Simulation summary

Q: What does r2SCAN give for a largely disordered Y3Pt gate electrode on a-ZrO2 (remark: a learned potential made the glass; this method failed its lab check)?
A: The effective metal work function is 3.532 eV.

Q: What does r2SCAN give for a Cr3Ta gate electrode on a-ZrO2 (remark: a learned potential made the glass; this method failed a lab check: effective work function on HfO₂)?
A: The effective metal work function is 4.036 eV.